crystal; symmetry; system; functional; remark; result
titanium nitride/zinc selenide (001) Schottky junction; -; -; r2SCAN with HSE06 band edges; "this method failed a lab check: a barrier's change between two contacts on one III–V crystal; this method failed a lab check: a barrier's change between two nitrides or other such compounds on Si or Ge"; "Schottky barrier Φ_n 1.02 eV; Schottky barrier Φ_p 1.27 eV"
AlLa2Rh2Si; P4mm; -; HISS; -; bulk modulus B 67 GPa
Rh2Si2Th; I4/mmm; -; DFT-r2SCAN; -; bulk modulus B 177 GPa
La2O13P4; C2/c; -; DFT-r2SCAN; -; "lanthanum phonon band centre 139 cm⁻¹; phosphorus phonon band centre 643 cm⁻¹; oxygen phonon band centre 509 cm⁻¹"
Hf2Pt2S2SeTe5; Cm; -; DFT-PBEsol; -; bulk modulus B 43 GPa
AmMoO8P2; C2/m; -; r2SCAN+U; One compound that might be among its lowest competing phases, AmMo5O8 (structure by analogy, space group P2_1/c, with 56 atoms in its primitive cell), went uncalculated, so the energy above the hull may be too low; energy above the ground-state hull 30 meV atom⁻¹
Cs4TeSeS4; Cm; -; DFT (LDA); -; theoretical band gap 0.98 eV
SrBi4Si3O13; P63; -; DFT-r2SCAN; -; atomic volume 13.9 A^3/atom
CuIrS2; P21/m; -; DFT-PBEsol; -; electron effective mass m* 0.36 m0
AlCMnSc2; P4/mmm; -; DFT-r2SCAN; -; "reflectance at 450 nm 47 %; reflectance at 550 nm 46 %; reflectance at 633 nm 49 %; reflectance at 650 nm 49 %"
K3AcPu2O9; P3m1; -; DFT-r2SCAN; -; magnetic moment per atom 0.13 μB/atom
In2MoO10Te2; P21/c; Nb(Mo); DFT-HSE06; -; "trap level E_t − E_v (+/−) 1.55 eV; trap depth E_c − E_t (+/−) 2.37 eV"
CdIn4P4Se; R3m; -; G0W0 with spin-orbit coupling; -; theoretical band gap 1.26 eV
Br7CsK2Sn2; Imm2; -; r2SCAN+rVV10; -; "energy above the ground-state hull 49 meV atom⁻¹; cohesion energy 3.06 eV/atom; density ρ 3.76 g/cm^3; formation energy E_f calculated with spin–orbit coupling (SOC) -1.391 eV/atom"
Hf2MgNi9; P4/mmm; biaxial ε_∥ = +0.8%, (001) plane; DFT-r2SCAN; doubtful; strain energy 1.193 meV atom⁻¹
CeCs2Se6Tb2; C2/m; -; DFT-HSE06; 4f levels left out; theoretical band gap 2.08 eV
Ca5Rh3; P63/mcm; -; DFT-r2SCAN; -; electronic DOS at the Fermi energy 0.44 per eV per atom
AuNSr6; C2/m; -; r2SCAN+rVV10; -; "resistivity–mean free path product along the worst axis 48.4 ×10⁻¹⁶ Ω m²; degree of spin polarization of the current 2 %"
Cu4NaO12Te2Tl3; C2/m; -; r2SCAN+U; -; "average Bader volume per Na atom 8.4 Å^3; average Bader volume per Tl atom 27.8 Å^3; average Bader volume per Cu atom 9.8 Å^3; average Bader volume per Te atom 8.6 Å^3; average Bader volume per O atom 13.3 Å^3"
As2AuLa2O; C2/m; -; r2SCAN+SOC; The undoped crystal's own electrons and holes change the coefficient by 10 μV/K or more up to 10¹⁹ per cm³ at 300 K, up to 10²⁰ at 600 K and up to 10²⁰ at 900 K, and the second set's often at heavier doping and lower temperature too. Those values, of which some even have their sign reversed, hang on the gap, and on giving electrons and holes the same relaxation time. r2SCAN usually makes a gap too narrow. HSE06 gives these bands a gap of 0.27 eV; "Seebeck coeff. (intrinsic, 3rd most conductive direction, 300 K) -201 μV K⁻¹; Seebeck coeff. (intrinsic, 3rd most conductive direction, 600 K) -214 μV K⁻¹; Seebeck coeff. (intrinsic, 3rd most conductive direction, 900 K) -222 μV K⁻¹"
Ba3Mo4O16Sr; P1; -; DFT-r2SCAN; signs depend on the cell's orientation; "piezo constant e31 0.00 C m⁻²; piezo constant e32 0.04 C m⁻²; piezo constant e33 -0.04 C m⁻²; piezo constant e34 -0.03 C m⁻²; piezo constant e35 -0.04 C m⁻²; piezo constant e36 -0.04 C m⁻²"
beta-Mn2O7V2; -; -; r2SCAN+U; -; "second-order elastic constant C44 53.3 GPa; second-order elastic constant C55 42.7 GPa; second-order elastic constant C66 35.0 GPa; second-order elastic constant C15 14.8 GPa; second-order elastic constant C25 15.2 GPa; second-order elastic constant C35 4.0 GPa"
AgGa10La2; C2/m; -; r2SCAN+D3(BJ)-ATM; -; electronic density of states near the Fermi level (within about 0.4 eV) 0.283 states/eV per atom
IO6Pa; R-3; -; DFT-r2SCAN; -; "per-atom electron population of the occupied Pa(6d) states 1.6; protactinium 6d band centre (filled states only, valence band top at zero) -3.25 eV; per-atom electron population of the occupied Pa(5f) states 1.5; protactinium 5f band centre (filled states only, valence band top at zero) -1.99 eV; per-atom electron population of the occupied I(5p) states 1.3; iodine 5p band centre (filled states only, valence band top at zero) -5.98 eV"